Q: What does r²SCAN give for Ag4LaSr3 (space group P4/mmm, no. 123)?
A: The reflectance at 450 nm is 45 %, the reflectance at 550 nm is 45 %, the reflectance at 633 nm is 43 % and the reflectance at 650 nm is 44 %.

Task: estimate the r²SCAN result for GaAl5P5As (space group Cm) (+1% biaxial strain in the (001) plane).
Answer: softest optical mode frequency at q = 0 (negative if unstable) 89.84 cm-1, mean electronic dielectric constant ε∞ 7.852 and n_avg (long-wavelength limit, mean over directions) 2.802

Q: What does r2SCAN+rVV10 give for Ga2H2O9STe (space group P21/m, no. 11)?
A: The relative change in cell parameter a (%) for a relative volume change of 1% is 0.17, the percent change in lattice parameter b per 1% change in volume is 0.18 and the Δc/c (%) per 1% ΔV/V is 0.61.

Task: estimate the r²SCAN result for Na2O3Ru (space group C2/c, no. 15).
Answer: Bader volume averaged over Na sites 7.6 Å^3, Bader volume averaged over Ru sites 11.3 Å^3 and Bader volume averaged over O sites 13.4 Å^3

Task: estimate the r²SCAN result for AuIn2La5 (space group Pbam, no. 55).
Answer: Drude plasma energy ħΩ_p 1.78 eV, vF,rms 1.87 ×10⁵ m/s, product of resistivity and mean free path 32.0 ×10⁻¹⁶ Ω m², minimum plasma frequency 1.59 eV, ħω_p (max) 1.93 eV and ρλ product along the best axis 27.5 ×10⁻¹⁶ Ω m²

Task: estimate the r2SCAN with HSE06 band edges result for N_O in monoclinic Dy2O3 (space group C2/m, no. 12) (site 2a at 0 0 0) (remark: further charges may be stable).
Answer: ZPL of the conduction-band-to-defect transition (initial charge state 0) 3.52 eV

Task: estimate the r2SCAN+rVV10 result for BeCl4KNa (space group P21/m, no. 11).
Answer: effective mass of holes in the b direction 1.2 m₀, hole effective mass along a direction 6° from [101] 9.5 m₀ and hole effective mass along a direction 10° from [10−1] 32 m₀

Task: estimate the r2SCAN+rVV10 shifted to the HSE06 gap result for Br2Mn2Se (space group R-3m, no. 166).
Answer: direct absorption onset at α = 1 μm⁻¹ 3.87 eV, calculated onset–gap separation (E_onset − E_gap) 0.53 eV, direct absorption onset at α = 10 μm⁻¹ 3.90 eV, 589 nm absorption coefficient due to k-conserving transitions 0.00 per μm and ideal solar cell efficiency for a 0.5 μm thick absorber with direct absorption only 0.1 %

Q: What does HSE06 + SOC give for holes in churchite-type YPO4·2H2O (remark: The holes are so heavy that they may hop rather than move in bands, which the calculation assumes)?
A: The Seebeck coefficient S at T = 600 K and doping concentration 1e+18 cm⁻³ is 854 uV/K, the Seebeck coefficient S at T = 600 K and doping concentration 1e+19 cm⁻³ is 656 uV/K, the Seebeck coefficient S at T = 600 K and doping concentration 1e+20 cm⁻³ is 457 uV/K and the Seebeck coefficient S at T = 600 K and doping concentration 1e+21 cm⁻³ is 260 uV/K.

Task: estimate the r2SCAN, from the Fermi surface result for Al3Co4Ti (space group I4/mmm, no. 139).
Answer: mean plasma frequency 3.90 eV

Q: What does r²SCAN give for Na2O2Sr (space group P-3m1, no. 164)?
A: The ΔEf is -2.0 eV atom⁻¹.

Q: What does r²SCAN give for Pt8RuV2 (space group C2/m, no. 12)?
A: The resistivity × MFP, worst axis is 19.1 ×10⁻¹⁶ Ω m² and the spin polarisation of the current is 8 %.

Q: What does PET-OMAD-S (machine-learned potential) give for N8SnZr5 (space group F-43m, no. 216)?
A: The volume is 13 Å³ per atom.

Task: estimate the r2SCAN with HSE06 band edges result for Si_As in As4Fe (space group C2221, no. 20) (site 8c at 0.22 0.48 0.7, in the growth that favours it most).
Answer: formation energy (EF = Eg/2) 0.35 eV

Task: estimate the r²SCAN result for S8SnZr4 (space group R-3m, no. 166).
Answer: resistivity × MFP, worst axis 619 ×10⁻¹⁶ Ω m²

Task: estimate the HSE06 result for CoLiO4P (space group C2/c, no. 15).
Answer: ion-clamped dielectric constant 3.02, index of refraction (n) 1.74, birefringence magnitude 0.047, reflectance in the transparent region below the gap 0.073 and high-frequency polarizability α∞ 6.61 Å³ per formula unit

Task: estimate the LDA result for As4CaLaNi4 (space group P4/mmm, no. 123).
Answer: calculated band gap 0.0 eV

Q: What does r²SCAN give for Ac2HgO8Os (space group C2/m, no. 12)?
A: The electron effective mass along the b axis is 1.2 m₀, the me* (2° from [101]) is 1.5 m₀ and the me* (13° from [10−1]) is 1.9 m₀.

Task: estimate the r²SCAN result for Ag2In6Sr (space group P4/mmm, no. 123).
Answer: Drude plasma energy ħΩ_p 6.11 eV, vF,rms 9.14 ×10⁵ m/s, product of resistivity and mean free path 13.5 ×10⁻¹⁶ Ω m², minimum plasma frequency 3.36 eV, ħω_p (max) 7.10 eV and ρλ product along the best axis 10.5 ×10⁻¹⁶ Ω m²

Q: What does r²SCAN give for CRuSc2Sn (space group P4/mmm, no. 123)?
A: The Sc 3d partial density of states at the Fermi level per eV per Sc atom is 0.50, the Ru 4d partial density of states at the Fermi level per eV per Ru atom is 0.89, the Sn 5s partial density of states at the Fermi level per eV per Sn atom is 0.046, the Sn 5p partial density of states at the Fermi level per eV per Sn atom is 0.27 and the C 2p partial density of states at the Fermi level per eV per C atom is 0.23.

Q: What does r²SCAN give for Pd4Cu3In2 (space group C2/m)?
A: The L* is 83, the a* is 0.00, the CIELAB b* (+ yellow, − blue) is 9 and the chroma C* is 9.

Q: What does r²SCAN give for AlInLa2Pd4 (space group P-3m1, no. 164)?
A: The volume is 22 Å³ per atom.

Q: What does r²SCAN give for Co2Ge2Zr (space group I4/mmm, no. 139)?
A: The ratio of absorption cross-section to particle volume for a small sphere suspended in water at wavelengths of 400 to 700 nm is 13 μm²/μm³ and the ratio of absorption cross-section to particle volume for a small sphere suspended in water at wavelengths of 700 to 1350 nm is 7.1 μm²/μm³.

Task: estimate the r²SCAN result for Pd5Au5Zn2 (space group C2/m).
Answer: avg. Bader charge (Pd) -0.05 e, avg. Bader charge (Au) -0.20 e and avg. Bader charge (Zn) 0.63 e